compound, space group, method, remark, formation energy per atom [eV atom⁻¹], expt.
zinc-blende ZnS, -, r2SCAN, -, -0.98, "formation enthalpy = -205.18 kJ/mol (sphalerite, 298 K)"
Hg₃NCl₃, Pm, PET-OMat-S (machine-learned potential), -, -0.20, -
PtTl₂Br₂Cl₄, I4/mmm, LDA, doubtful: it includes the strain energy of another functional's geometry, -0.89, -
PdSc₂Se, Cmcm, r2SCAN, -, -1.32, -
green phase CuYb₂BaO₅, -, r2SCAN, -, -2.76, -
PdIr₂Mg₃Y₂La, Amm2, r2SCAN, -, -0.69, -
Ga₄Mg₂Sr₃, C2/m, r2SCAN, -, -0.40, -
LiZr30Ge8N10Te4, P2/m, r2SCAN, -, -1.28, -
BaSi₂O₅ (barium disilicate), C2/c, r2SCAN, -, -3.17, BaSi2O5 (Pnma): formation enthalpy = -585.5 kcal/mol (298 K)
Ni₆VGe, P4/mmm, r2SCAN, -, -0.21, -
monoclinic thallium gallium diselenide, -, r2SCAN+D4, -, -0.70, -
hexagonal strontium nickelate, -, r2SCAN+U, -, -1.85, -
AlScYMg, F4̄3m, PBEsol, -, -0.29, -
C₂H₆Se₂, Fdd2, r2SCAN+rVV10, -, -0.10, -
Ga₆Nb₁₀N, P3̄1m, r2SCAN, -, -0.57, -
Zn(NO₃)₂·2H₂O, P2₁/c, r2SCAN+rVV10, -, -0.83, formation enthalpy = -1110.4 kJ/mol for Zn(NO3)2(H2O)2
CeLaO₂, R3̄m, r2SCAN, -, -3.07, -
Rh₆HfSi₃P, P6̄m2, r2SCAN, -, -0.92, -
double perovskite NbInSr₂O₆, P2₁/c, HSEsol, -, -2.79, -
Co₂LuSi₂, Pbcm, r2SCAN, -, -0.58, -
NbTiO₄, Cmmm, r2SCAN+U, -, -3.09, -
Ta3V3Pt2, Pmm2, r2SCAN, -, -0.46, -
Re₄W₂NbTa₃, I4/mmm, r2SCAN, -, -0.35, -
SnPd₆Mg₅, Cmmm, r2SCAN, -, -0.70, -